| Formula | Symmetry | Theory | Remark | Result |
|---|---|---|---|---|
| enargite (Cu₃AsS₄) | - | PET-MAD-S 1.6 (machine-learned potential) | - | unit cell volume 290.2 Å³; number of atoms in the cell 16; volume per atom 18.14 Å³ |
| Y₆Ga₃O₂ | I4/mmm | rMS-RPBEl | - | unit cell volume (Z = 2) 499.9 Å³; volume per atom 22.72 Å³ |
| Tl₃WO₃F₃ | Pc | r2SCAN+rVV10 | - | unit cell volume (20 atoms) 355.2 Å³; volume per atom 17.76 Å³ |
| ordered InSb₀.₇₅As₀.₂₅ | P4̄3m | DFT-PBEsol | - | unit cell volume 264.3 Å³; number of atoms in the cell 8; volume per atom 33.03 Å³ |
| BaCuTeF | P4/nmm | SevenNet-l3i5 (machine-learned potential) | - | unit cell volume (8 atoms) 187.6 Å³ |
| Ba₂LaNbO₆ | C2/m | PET-OMAD-S (machine-learned potential) | - | unit cell volume (Z = 2) 321.7 Å³ |
| ordered Ta₀.₈Nb₀.₂ | R3̄m | OFR2 | - | unit cell volume (hexagonal axes) 266.4 Å³; number of atoms in the cell 15; volume per atom 17.76 Å³ |
| Ba3Ta2CrO9 | P-3m1 | SevenNet-0 (machine-learned potential) | - | unit cell volume 215.8 Å³; number of atoms in the cell 15 |
| SrInAs | P6̄m2 | PET-OMAD-S (machine-learned potential) | - | unit cell volume (Z = 1) 83.09 Å³ |
| CdZn₄Se₄Te | R3m | r2SCANh+SOC | - | unit cell volume (hexagonal axes) 747.5 Å³; number of atoms in the cell 30 |
| WMo2 | Fmmm | TM | - | unit cell volume (12 atoms) 188.3 Å³ |
| VPtGa | P6₃/mmc | MS0 | not the ground state; doubtful | unit cell volume (Z = 2) 84.57 Å³ |
| BaCaLa₂Rh | P4/mmm | optB88-vdW | - | unit cell volume 186.0 Å³; number of formula units Z 1 |
| TiPdGe | Pnma | revTPSS | - | unit cell volume 182.6 Å³; number of formula units Z 4 |
| PtSe | P4₂/mmc | PET-MAD-S 1.6 (machine-learned potential) | - | unit cell volume 87.10 Å³; number of atoms in the cell 4 |
| potassium trichlorocuprate(II) (KCuCl₃) | Cmcm | r2SCAN+U | - | unit cell volume 945.6 Å³; number of formula units Z 8; volume per atom 23.64 Å³ |
| BaSrHf₂O₆ | R3m | DFT (LDA) | - | unit cell volume (hexagonal axes) 410.5 Å³; number of atoms in the cell 30 |
| Ti₂VTeSe₄ | P1̄ | r2SCAN+rVV10 | - | unit cell volume 343.5 Å³; number of atoms in the cell 16 |
| C₁₀H₆In₂F₄N₄ | C2/m | r2SCAN+D3(BJ) | - | unit cell volume 636.1 Å³; number of formula units Z 2; volume per atom 12.23 Å³ |
| CuAl8 | I4/mmm | DFT-PBEsol | - | unit cell volume 279.0 Å³; number of atoms in the cell 18 |
| CsCuS₆ | P1̄ | r2SCAN+D3 | - | unit cell volume (32 atoms) 796.2 Å³; volume per atom 24.88 Å³ |
| BiCu₃S₃ | P2₁2₁2₁ | rev-vdW-DF2 | - | unit cell volume (Z = 4) 526.7 Å³; volume per atom 18.81 Å³ |
| GeBiSbS₄ | I4̄m2 | DFT-PBEsol | - | unit cell volume (14 atoms) 326.2 Å³; volume per atom 23.30 Å³ |
| GaAl₅P₅As | Cm | SCAN+rVV10 | - | unit cell volume 496.4 Å³; number of formula units Z 2 |
| Y2GaN3 | C2/c | DFT-r2SCAN | - | unit cell volume (Z = 8) 650.9 Å³; volume per atom 13.56 Å³ |
| β′-lithium nickel phosphate | - | r2SCAN+U | - | unit cell volume (28 atoms) 267.4 Å³ |
| TlPuH2Cl8 | P-1 | r2SCAN+rVV10 | - | unit cell volume 327.1 Å³; number of atoms in the cell 12 |
| La₄ThO₅Te₃ | P4/nmm | DFT-r2SCAN | - | unit cell volume (26 atoms) 582.4 Å³ |
| Ba₂SrSn₃O₉ | Cmmm | DFT-PBE | - | unit cell volume 429.6 Å³; number of formula units Z 2 |
| Li₂₂Co₁₁O₂₀F₄ | C2 | r2SCAN+U | - | unit cell volume (114 atoms) 1023 Å³ |
| MnPd₂F₆ | Pbcn | r2SCAN+U | - | unit cell volume 485.6 Å³; number of atoms in the cell 36; volume per atom 13.49 Å³ |
| Hg₂CdTe₃ | P3m1 | Stillinger-Weber (force field) | - | unit cell volume (6 atoms) 202.8 Å³; volume per atom 33.80 Å³ |